Simulation summary

With MACE-MPA-0 (machine-learned potential), we obtain for La2CuIrAs2O2 (P-4m2, #115) a conventional cell volume of 144.3 Å³ and a number of formula units Z of 1.

With r2SCANh, we obtain for SrSnTe2 (P-3m1, #164) a cell volume V of 420.5 Å³ and a number of formula units Z of 3.

With HSE12, we obtain for TiTaNiAl5 (P4/mmm) (remark: doubtful) a conventional cell volume (Z = 1) of 122.3 Å³.

Calculations on NaAgTe (P63mc) with r2SCAN+rVV10 yield a cell volume of 146.4 Å³ and a number of formula units Z of 2.

With DFT (PBEsol), we obtain for Sc2RuNi (Fm-3m) a conventional cell volume (Z = 4) of 248.3 Å³ and a volume per atom of 15.52 Å³.

Calculations on Li3Cl2I (I4/mmm, #139) with MACE-MPA-0 (machine-learned potential) yield a unit cell volume of 254.4 Å³ and a number of formula units Z of 2.

With DFT-LDA, we obtain for fluorite-type NiSi2 a cell volume of 153.6 Å³ and a number of formula units Z of 4.

With vdW-DF2, we obtain for AgGaTe2 (I-42d) a conventional cell volume of 570.2 Å³, a number of formula units Z of 4 and a volume per atom of 35.64 Å³.

With DFT (r2SCAN), we obtain for GdRuO4 (Pca2_1, #29) a volume of the conventional unit cell of 292.8 Å³ and a number of atoms in the cell of 24.

With CHGNet 0.3.0 (machine-learned potential), we obtain for Rb2PuO2Cl4 (C2/m, #12) a cell volume of 527.2 Å³ and a number of atoms in the cell of 18.

With r2SCAN+U, we obtain for Ni2Fe3Nb(PO4)6 (R3) a cell volume (hexagonal axes) of 1309 Å³ and a number of atoms in the cell of 108.

With DFT (r2SCAN), we obtain for ordered Sr0.5Ca0.5Ga2 (P-6m2, #187) a volume of the conventional unit cell of 136.7 Å³ and a number of atoms in the cell of 6.

With PBE+U, we obtain for GeMnAlO4 (Pnma, #62) a unit cell volume (Z = 4) of 330.7 Å³.

With DFT (r2SCAN), we obtain for Na3PO4 (Pmn2_1, #31) a unit cell volume of 216.8 Å³, a number of formula units Z of 2 and a volume per atom of 13.55 Å³.

With DFT (PBEsol), we obtain for AuSn4Sb (C2/c, #15) a unit-cell volume (24 atoms) of 614.0 Å³ and a volume per atom of 25.58 Å³.

Calculations on La4Pt3Te (P6_3/mmc, #194) with r2SCAN+rVV10 yield a cell volume V (16 atoms) of 460.5 Å³.

With MACE-MPA-0 (machine-learned potential), we obtain for Ni3AgCuIn (P3m1, #156) a conventional cell volume (6 atoms) of 82.57 Å³ and a volume per atom of 13.76 Å³.

With DFT (r2SCAN), we obtain for AgAuIn2O4 (P-6m2, #187) a unit-cell volume of 118.0 Å³ and a number of formula units Z of 1.

Calculations on Li5GaS4 (P-42m, #111) with r2SCANh yield a unit cell volume of 171.1 Å³, a number of formula units Z of 1 and a volume per atom of 17.11 Å³.

Calculations on Na4BaSb2 (R-3m, #166) with AM05 yield a unit cell volume (hexagonal axes) of 658.5 Å³ and a number of atoms in the cell of 21.

With DFT (PBEsol), we obtain for ZrGeC2 (R3m, #160) a unit cell volume (hexagonal axes) of 168.9 Å³ and a number of atoms in the cell of 12.

With DFT (PBE), we obtain for V3Mo3C4 (Amm2, #38) a volume of the conventional unit cell (Z = 2) of 204.6 Å³.

With MACE-MPA-0 (machine-learned potential), we obtain for LiAgSe (P4/nmm, #129) a volume of the conventional unit cell (Z = 2) of 110.8 Å³.

Calculations on Ga2AlBN4 (Cm, #8) with DFT (PBE) yield a cell volume of 159.0 Å³ and a number of formula units Z of 2.